Calculated properties

compound & method & W$_{sep}$ [J/m^2] & minimum interfacial distance [Å] & interfacial dipole energy [eV] \\
\hline
ZnGeAs$_{2}$ (110) (I$\bar{4}$2d)/Ge (110) (Fd$\bar{3}$m) stack & r2SCAN+rVV10 & 2.08 & 2.39 & -0.0411 \\